Calculated properties

formula  symmetry  theory  V/N [Å^3/atom]
BeZrTe  Cmcm  r²SCAN  21.2